Calculated properties

Calculations on H on the O site in amorphous ZnSnO (atomic ratio Zn:Sn:O = 20:20:60) with DFT-HSE06 (remark: this method failed its lab check; a learned potential made the glass; only 2 of 6 sites gave a value) yield a σ of ε(+1/0) − E_VBM over sites of 0.01 eV and a σ of ε(0/-1) − E_VBM over sites of 0.27 eV.

With DFT-HSE06, we obtain for Ge on Ta's site in amorphous Ta2O5 (remark: this method failed its lab check; a learned potential made the glass) a σ of ε(0/-1) − E_VBM over sites of 0.37 eV, a σ of ε(-1/-2) − E_VBM over sites of 0.42 eV, a σ of ε(-2/-3) − E_VBM over sites of 0.80 eV and a σ of ε(-1/-3) − E_VBM over sites of 0.45 eV.

With DFT-HSE06, we obtain for C at an interstitial site in amorphous AlMgO (atomic ratio Al:Mg:O = 28.6:14.3:57.1) (remark: this method failed its lab check; a learned potential made the glass) a σ of ε(+2/0) − E_VBM over sites of 0.32 eV, a σ of ε(+1/-1) − E_VBM over sites of 0.28 eV, a σ of ε(-1/-3) − E_VBM over sites of 0.37 eV and a σ of ε(+2/-1) − E_VBM over sites of 0.23 eV.

With DFT-HSE06, we obtain for Zr on the Ti site in amorphous SrTiO (atomic ratio Sr:Ti:O = 20:20:60) (remark: this method failed its lab check; a learned potential made the glass; the carrier often lies away from the defect) a σ of ε(+1/0) − E_VBM over sites of 0.17 eV and a σ of ε(0/-1) − E_VBM over sites of 0.16 eV.

With DFT-HSE06, we obtain for Hf on the La site in amorphous LaAlO (atomic ratio La:Al:O = 20:20:60) (remark: this method failed its lab check; a learned potential made the glass) a σ of ε(+1/0) − E_VBM over sites of 0.32 eV, a σ of ε(0/-1) − E_VBM over sites of 0.28 eV and a σ of ε(+1/-1) − E_VBM over sites of 0.14 eV.

With DFT-HSE06, we obtain for N on O's site in amorphous ZrO2 (remark: this method failed its lab check; a learned potential made the glass) a σ of ε(+1/0) − E_VBM over sites of 0.35 eV, a σ of ε(0/-1) − E_VBM over sites of 0.45 eV and a σ of ε(+1/-1) − E_VBM over sites of 0.37 eV.